Task: estimate the r2SCAN+rVV10 result for AgBiAuTe3 (P2_1/m).
Answer: states at the Fermi level per eV per atom of its element (Ag 4d) 0.22, states at the Fermi level per eV per atom of its element (Bi 6s) 0.051, states at the Fermi level per eV per atom of its element (Bi 6p) 0.14, states at the Fermi level per eV per atom of its element (Au 5d) 0.10, states at the Fermi level per eV per atom of its element (Te 5s) 0.011 and states at the Fermi level per eV per atom of its element (Te 5p) 0.64

Q: What does r2SCAN give for ScZr4Ru5 (P4/mmm)?
A: The states at the Fermi level per eV per atom of its element (Sc 3d) is 0.21, the states at the Fermi level per eV per atom of its element (Zr 4d) is 0.20 and the states at the Fermi level per eV per atom of its element (Ru 4d) is 0.18.

Task: estimate the r2SCAN result for Pd16Se7 (I-43m).
Answer: states at the Fermi level per eV per atom of its element (Pd 4d) 0.59 and states at the Fermi level per eV per atom of its element (Se 4p) 0.69

Task: estimate the r2SCAN result for Hf2RhIrGe2 (Pmc2_1).
Answer: states at the Fermi level per eV per atom of its element (Hf 5d) 0.85, states at the Fermi level per eV per atom of its element (Rh 4d) 0.66, states at the Fermi level per eV per atom of its element (Ir 5d) 0.65, states at the Fermi level per eV per atom of its element (Ge 4s) 0.014 and states at the Fermi level per eV per atom of its element (Ge 4p) 0.26

Q: What does r2SCAN give for ScCu5Ga2 (P4/mmm)?
A: The states at the Fermi level per eV per atom of its element (Sc 3d) is 0.64, the states at the Fermi level per eV per atom of its element (Cu 3d) is 0.090, the states at the Fermi level per eV per atom of its element (Ga 4s) is 0.036 and the states at the Fermi level per eV per atom of its element (Ga 4p) is 0.34.

Q: What does r2SCAN give for IrCuZn (P3m1)?
A: The states at the Fermi level per eV per atom of its element (Ir 5d) is 1.18, the states at the Fermi level per eV per atom of its element (Cu 3d) is 0.14 and the states at the Fermi level per eV per atom of its element (Zn 3d) is 0.014.

Task: estimate the r2SCAN result for Co28Al (I-43m).
Answer: states at the Fermi level per eV per atom of its element (Co 3d) 0.54 and states at the Fermi level per eV per atom of its element (Al 3p) 0.28

Task: estimate the r2SCAN result for HfFeIrIn (F-43m).
Answer: states at the Fermi level per eV per atom of its element (Hf 5d) 0.23, states at the Fermi level per eV per atom of its element (Fe 3d) 0.96, states at the Fermi level per eV per atom of its element (Ir 5d) 0.25, states at the Fermi level per eV per atom of its element (In 5s) 0.014 and states at the Fermi level per eV per atom of its element (In 5p) 0.15

Task: estimate the r2SCAN result for LiPtAl2 (Fm-3m).
Answer: states at the Fermi level per eV per atom of its element (Pt 5d) 0.13 and states at the Fermi level per eV per atom of its element (Al 3p) 0.32

Task: estimate the r2SCAN result for CoIr5 (Amm2).
Answer: states at the Fermi level per eV per atom of its element (Co 3d) 1.04 and states at the Fermi level per eV per atom of its element (Ir 5d) 0.90

Q: What does r2SCAN give for Sr2MgZn6 (P-3m1)?
A: The states at the Fermi level per eV per atom of its element (Sr 4d) is 0.83 and the states at the Fermi level per eV per atom of its element (Zn 3d) is 0.006.

Q: What does r2SCAN give for YNi5Ge2 (Immm)?
A: The states at the Fermi level per eV per atom of its element (Y 4d) is 0.34, the states at the Fermi level per eV per atom of its element (Ni 3d) is 0.67, the states at the Fermi level per eV per atom of its element (Ge 4s) is 0.018 and the states at the Fermi level per eV per atom of its element (Ge 4p) is 0.33.

Q: What does r2SCAN give for Ti5Ir4Pt (P4/mmm)?
A: The states at the Fermi level per eV per atom of its element (Ti 3d) is 1.12, the states at the Fermi level per eV per atom of its element (Ir 5d) is 0.35 and the states at the Fermi level per eV per atom of its element (Pt 5d) is 0.22.

Task: estimate the r2SCAN result for Mg3IrPt2 (Cmmm).
Answer: states at the Fermi level per eV per atom of its element (Ir 5d) 0.29 and states at the Fermi level per eV per atom of its element (Pt 5d) 0.12

Q: What does r2SCAN give for La3Pt3Zn (Cmcm)?
A: The states at the Fermi level per eV per atom of its element (La 5d) is 0.88, the states at the Fermi level per eV per atom of its element (La 4f) is 0.10, the states at the Fermi level per eV per atom of its element (Pt 5d) is 0.17 and the states at the Fermi level per eV per atom of its element (Zn 3d) is 0.009.

Task: estimate the r2SCAN result for ZrTi2PdN (P4/mmm).
Answer: states at the Fermi level per eV per atom of its element (Zr 4d) 0.50, states at the Fermi level per eV per atom of its element (Ti 3d) 0.98, states at the Fermi level per eV per atom of its element (Pd 4d) 0.23 and states at the Fermi level per eV per atom of its element (N 2p) 0.029